DFT results

NiPdP (space group P-62m) by MACE-MPA-0 (machine-learned potential) => volume of the conventional unit cell 114.0 Å³, number of formula units Z 3
KLiMnCl6 (space group P312) by r²SCAN => unit-cell volume 235.9 Å³, number of formula units Z 1, volume per atom 26.21 Å³
AlSc2N3 (space group C2/m) by PET-OMAD-S (machine-learned potential) => volume of the conventional unit cell 245.5 Å³, number of atoms in the cell 24
Na2Rh2Ga2B (space group I4/mmm) by r²SCAN => conventional cell volume 253.7 Å³, number of atoms in the cell 14
Mo3N4 (space group R-3m) by r²SCAN => unit cell volume (hexagonal axes, Z = 3) 204.5 Å³
IrNi (space group Imma) by MACE-MPA-0 (machine-learned potential) => unit-cell volume 207.2 Å³, number of atoms in the cell 16, volume per atom 12.95 Å³
alpha-diplatinum silicide by MS-B86bl => conventional cell volume (6 atoms) 91.65 Å³, volume per atom 15.27 Å³
Ti2RhNa3S6 (space group C2/m) by r²SCAN => unit-cell volume (Z = 4) 870.2 Å³, volume per atom 18.13 Å³
KVMoO6 (space group Cm) by r²SCAN => unit cell volume (Z = 2) 262.1 Å³, volume per atom 14.56 Å³
InBN2 (space group P-3m1) by GGA-PBEsol => unit cell volume 101.4 Å³, number of atoms in the cell 8
Al2AgCo6 (space group Fmmm) by GGA-PBEsol => volume of the unit cell (Z = 4) 419.8 Å³, volume per atom 11.66 Å³
Lu4N2S2Se (space group C2/m) by r²SCAN => unit cell volume (Z = 2) 365.6 Å³
Sr8AgBi5 (space group I-4) by r²SCAN+rVV10 => volume of the conventional unit cell 1026 Å³, number of atoms in the cell 28
TiCsF3 (space group Pm-3m) by PET-OMat-S (machine-learned potential) => volume of the conventional unit cell (5 atoms) 82.69 Å³
GeIrSe4 (space group C2/m) by r²SCAN+rVV10 => cell volume V (12 atoms) 260.4 Å³
CdPbO3 (space group R3c) by r²SCAN+rVV10 => volume of the conventional unit cell (hexagonal axes, 30 atoms) 408.6 Å³, volume per atom 13.62 Å³